First-principles data

Within HSE06 with spin-orbit coupling, Bi2Sb2Te3Se3 [R3m] is found to have a density-of-states mass of the n side's electrons of 0.30 mₑ and a calculated excess of its least direct gap over that gap of 0.00 eV. Within HSE06 with spin-orbit coupling, chalcopyrite BeSnP2 is found to have a density-of-states mass of the n side's electrons of 0.82 mₑ and a calculated excess of its least direct gap over that gap of 0.11 eV.